Simulation summary

Task: estimate the HSE06+D3 result for Ca2 Mg1 Sn3 Te6 (space group P-3m1).
Answer: volume of the unit cell 357.4 Å³ and number of formula units Z 1

Q: What does HSE give for Sn4SSe3 (space group Pmmm)?
A: The volume of the unit cell (8 atoms) is 211.3 Å³ and the volume per atom is 26.41 Å³.

Task: estimate the r2SCAN+rVV10 result for Li2Sn2Se3 (space group R-3m).
Answer: volume of the unit cell (hexagonal axes, Z = 3) 491.0 Å³

Task: estimate the PBEsol+D3(BJ)+SOC result for CuAu-I-type Ga2AsSb.
Answer: volume of the unit cell 98.95 Å³ and number of formula units Z 1

Task: estimate the rev-vdW-DF2 result for Hf1 N8 Si5 (space group I-4).
Answer: volume of the unit cell (Z = 2) 296.6 Å³

Q: What does GGA-PBEsol give for t-zirconia?
A: The volume of the unit cell is 66.60 Å³ and the number of formula units Z is 2.

Q: What does SevenNet-0 (machine-learned potential) give for Ca2SnSe2S2 (space group Pbam)?
A: The volume of the unit cell (Z = 2) is 353.2 Å³.

Task: estimate the GGA-PBEsol result for CsSbTe2 (space group R-3m).
Answer: volume of the unit cell (hexagonal axes, 12 atoms) 456.4 Å³

Task: estimate the CAM-B3LYP result for Al1 Ga2 O6 Sc1 (space group C2/m).
Answer: volume of the unit cell (Z = 2) 202.4 Å³

Task: estimate the r²SCAN result for Ca2 Co1 In8 (space group P4/mmm).
Answer: volume of the unit cell 259.2 Å³ and number of atoms in the cell 11

Q: What does PBE+D3(BJ) give for ordered Sc2Se1.5Te1.5 (space group P2/m)?
A: The volume of the unit cell (10 atoms) is 259.4 Å³.

Q: What does MACE-MPA-0 (machine-learned potential) give for Ag2 Bi1 Ga1 O4 (space group P-3m1)?
A: The volume of the unit cell (8 atoms) is 124.0 Å³.

Task: estimate the r²SCAN result for KInS2 (space group R-3m).
Answer: volume of the unit cell (hexagonal axes, Z = 3) 287.9 Å³

Task: estimate the GGA-PBEsol result for Fe1 Se3 Th1 (space group Cmcm).
Answer: volume of the unit cell (Z = 4) 391.0 Å³

Q: What does MACE-MPA-0 (machine-learned potential) give for AgCuO2 (space group C2/m) (remark: doubtful: it relaxed to a cell whose proportions differ from the given one's by over 8%)?
A: The volume of the unit cell is 106.7 Å³ and the number of formula units Z is 2.

Task: estimate the r2SCAN+rVV10 result for As2 Ca1 (space group P21/m).
Answer: volume of the unit cell (6 atoms) 136.3 Å³

Task: estimate the GGA-PBE result for palladium disulfide (PdS2) (space group I41/amd).
Answer: volume of the unit cell (Z = 4) 264.4 Å³

Task: estimate the vdW-DF3-opt1 result for Al4 Cu2 Rh1 (space group Cmmm).
Answer: volume of the unit cell 199.0 Å³ and number of formula units Z 2

Q: What does r²SCAN give for Cu3 Pd4 Zr2 (space group C2/m)?
A: The volume of the unit cell is 272.2 Å³, the number of atoms in the cell is 18 and the volume per atom is 15.12 Å³.

Q: What does GGA-PBEsol give for Cd2 Hg1 S1 Se2 (space group I-4m2)?
A: The volume of the unit cell (Z = 2) is 327.4 Å³.

Task: estimate the r2SCAN+D3(BJ)-ATM result for LuAsO4 (space group I41/a).
Answer: volume of the unit cell (24 atoms) 267.1 Å³

Q: What does r2SCAN+D3(BJ) give for MoWSe3Te (space group P3m1)?
A: The volume of the unit cell is 129.8 Å³, the number of formula units Z is 1 and the volume per atom is 21.64 Å³.

Task: estimate the r2SCAN+rVV10 result for hafnium disulfide (HfS2) (space group Pca21).
Answer: volume of the unit cell (Z = 4) 234.6 Å³

Task: estimate the r²SCAN result for F6 K1 Na1 O1 Te1 (space group P21/c).
Answer: volume of the unit cell (Z = 4) 611.2 Å³ and volume per atom 15.28 Å³

Task: estimate the r²SCAN result for Ge1 Pt1 Zr1 (space group F-43m).
Answer: volume of the unit cell 234.8 Å³, number of atoms in the cell 12 and volume per atom 19.57 Å³

Task: estimate the r2SCAN+SOC result for LiF (space group Fm-3m).
Answer: volume of the unit cell 63.45 Å³, number of atoms in the cell 8 and volume per atom 7.931 Å³

Task: estimate the r²SCAN result for MgIn12Sn6 (space group R-3).
Answer: volume of the unit cell (hexagonal axes) 1558 Å³ and number of formula units Z 3

Task: estimate the r²SCAN result for NaLaZrTiO6 (space group P2/m).
Answer: volume of the unit cell 126.3 Å³ and number of formula units Z 1

Q: What does r2SCAN+D3(BJ) give for Cd1 Cl1 I1 (space group P21/m)?
A: The volume of the unit cell (Z = 2) is 190.7 Å³.

Task: estimate the GGA-PBEsol result for Ba1 H1 Si1 Y1 (space group P-6m2).
Answer: volume of the unit cell 96.88 Å³ and number of atoms in the cell 4

Q: What does SevenNet-l3i5 (machine-learned potential) give for IrCo2Al2Ga (space group I4/mmm)?
A: The volume of the unit cell is 299.9 Å³ and the number of formula units Z is 4.

Task: estimate the HSE result for C2 Cs1 Pd1 Rb1 (space group P3m1).
Answer: volume of the unit cell 142.3 Å³ and number of atoms in the cell 5